First-principles data

Calculations on a (111)-oriented surface of CaGa4O7 in C2/c, monoclinic with r2SCAN meta-GGA yield a surface ionization potential (IP) of 6.32 eV.